DFT results

Compound; Symmetry; Method; Result
tetragonal samarium gallium germanide SmGaGe; I41md; r2SCAN; unit cell volume (Z = 4) 256.2 Å³
orthorhombic lithium niobium oxide Li3NbO4; Pmn21; r2SCAN; "unit cell volume 178.4 Å³; number of formula units Z 2"
rhombohedral potassium protactinium plutonium selenide K3Pa3PuSe8; R-3m; r2SCAN+rVV10; "unit cell volume (hexagonal axes) 1401 Å³; number of formula units Z 3; volume per atom 31.13 Å³"
rhombohedral Ir4Bi4Se3S; R3; PBEsol; "unit cell volume (hexagonal axes) 735.3 Å³; number of atoms in the cell 36; volume per atom 20.43 Å³"
tetragonal Cd4ZnSeTe4; I-4m2; Stillinger-Weber (force field); "unit cell volume 629.9 Å³; number of atoms in the cell 20; volume per atom 31.49 Å³"
tetragonal barium titanium tin oxide Ba2TiSnO6; P4/mmm; PBEsol; "unit cell volume 132.6 Å³; number of formula units Z 1"
hcp Tc; P63/mmc; CHGNet 0.3.0 (machine-learned potential); "unit cell volume 29.11 Å³; number of atoms in the cell 2"
orthorhombic Ca2Pd2CoNiP4; C222; r2SCAN; "unit cell volume (20 atoms) 308.9 Å³; volume per atom 15.45 Å³"
orthorhombic barium tin oxide BaSn2O5; Cmce; HSE06; "unit cell volume 930.6 Å³; number of atoms in the cell 64; volume per atom 14.54 Å³"
t-Te; -; optB86b-vdW; "unit cell volume 99.90 Å³; number of atoms in the cell 3"
tetragonal AgCuCdSnS4; I-4; HSE06; unit cell volume (16 atoms) 369.7 Å³
elpasolite Cs2NaYBr6; Fm-3m; r2SCAN+rVV10; "unit cell volume 1409 Å³; number of atoms in the cell 40"
Ba2CuAgCd2S5; Cm; SG4; unit cell volume (Z = 2) 494.4 Å³
cubic cadmium tin oxide Cd6SnO8; Fm-3m; PET-OMAD-S (machine-learned potential); unit cell volume (Z = 4) 819.1 Å³
fluorite-type LuH2; -; rVV10; "unit cell volume 128.0 Å³; number of atoms in the cell 12; volume per atom 10.67 Å³"
rock-salt LaN; -; PBE; unit cell volume (Z = 4) 149.5 Å³